Simulation summary

| compound | space group | method | remark | result |
|---|---|---|---|---|
| KHBr2 | P63/mmc | r2SCAN | - | volume of the conventional unit cell (8 atoms) 291.1 Å³ |
| tetragonal PbSn4SeTe4 | I4mm | optB88-vdW | - | unit cell volume 686.8 Å³; number of atoms in the cell 20 |
| orthorhombic TaNb2Pd6Al3 | Cmmm | PET-OMAD-S (machine-learned potential) | - | unit cell volume 356.6 Å³; number of formula units Z 2; volume per atom 14.86 Å³ |
| monoclinic VSnSe4 | P2/m | BEEF-vdW | - | unit cell volume 156.0 Å³; number of atoms in the cell 6; volume per atom 26.01 Å³ |
| NaPd2S3 | P-3m1 | r2SCAN | - | cell volume V (12 atoms) 245.0 Å³; volume per atom 20.42 Å³ |
| LaNiGe2 | Cmcm | PET-OMat-S (machine-learned potential) | - | volume of the unit cell 312.0 Å³; number of atoms in the cell 16 |
| monoclinic C2H2CdClN3 | C2/c | r2SCAN+rVV10 | - | unit-cell volume (108 atoms) 1390 Å³ |
| cubic RbKCu2H4 | F-43m | MACE-MPA-0 (machine-learned potential) | - | cell volume V 475.2 Å³; number of formula units Z 4 |
| tetragonal Ru8Ga | I4/mmm | HSE06 | - | unit cell volume (18 atoms) 242.1 Å³ |
| Ba2FeO3 | Immm | r2SCAN | doubtful | unit-cell volume 210.0 Å³; number of formula units Z 2 |
| In2Ga2AlP5 | Imm2 | r2SCAN | - | unit cell volume 447.1 Å³; number of formula units Z 2 |
| trigonal Co3NiSb4 | P-3m1 | r2SCAN | - | unit cell volume (Z = 1) 134.3 Å³ |
| tetragonal SmAgIn2 | P4/mmm | r2SCAN | - | unit-cell volume 95.52 Å³; number of formula units Z 1 |
| Ta3W3N4 | P4mm | PBEsol | - | unit cell volume 114.7 Å³; number of formula units Z 1 |
| cubic Li2AgAl | F-43m | PBEsol | - | conventional cell volume 241.4 Å³; number of atoms in the cell 16 |
| trigonal BaSr2TiAl2O9 | P-3m1 | r2SCAN | - | volume of the unit cell 174.4 Å³; number of formula units Z 1; volume per atom 11.62 Å³ |
| orthorhombic In2GaSb2As | Imm2 | WC | - | cell volume (12 atoms) 364.3 Å³; volume per atom 30.36 Å³ |
| tetragonal ScGa2AlN4 | P-42m | SevenNet-0 (machine-learned potential) | - | conventional cell volume 97.18 Å³; number of formula units Z 1; volume per atom 12.15 Å³ |
| monoclinic BeCd3Te3S | Cm | PBEsol | - | unit cell volume 449.1 Å³; number of atoms in the cell 16 |
| tetragonal YPd2Au4 | I4/mmm | r2SCAN | - | volume of the conventional unit cell 257.7 Å³; number of atoms in the cell 14 |
| tetragonal Bi2Cu2O2SeS | P4mm | r2SCAN | - | unit cell volume (8 atoms) 133.7 Å³ |
| rhombohedral ScHf2NbC3N | R3m | r2SCAN | - | unit-cell volume (hexagonal axes) 571.2 Å³; number of atoms in the cell 48; volume per atom 11.90 Å³ |
| tetragonal Ta2MoPt | P4/mmm | PBEsol | - | volume of the conventional unit cell 65.44 Å³; number of formula units Z 1 |
| tetragonal Ti2Fe2CoPtAl2 | P-4m2 | r2SCAN | - | unit-cell volume 104.2 Å³; number of atoms in the cell 8 |
| Ta4Cr2C3P3 | C2/c | r2SCAN | - | unit cell volume (48 atoms) 614.9 Å³ |
| monoclinic Al6N5P | Cm | PET-OMat-S (machine-learned potential) | - | volume of the unit cell 286.1 Å³; number of atoms in the cell 24; volume per atom 11.92 Å³ |
| monoclinic cobalt diphosphide (CoP2) | P21/c | r2SCAN | - | unit cell volume (Z = 10) 388.2 Å³ |
| InGa2P3 | I-4m2 | r2SCAN | - | unit cell volume (12 atoms) 263.9 Å³ |
| trigonal CaCo3Cu5 | P3m1 | r2SCAN | - | cell volume 959.8 Å³; number of atoms in the cell 72 |
| tetragonal SrZnSb2 | I4/mmm | r2SCAN | - | unit-cell volume (Z = 4) 448.0 Å³; volume per atom 28.00 Å³ |
| monoclinic ordered MgI0.25Br1.75 | Cm | r2SCAN | - | cell volume 656.8 Å³; number of atoms in the cell 24 |
| trigonal Zn5CdTe6 | P31m | AM05 | - | unit cell volume (Z = 1) 358.9 Å³ |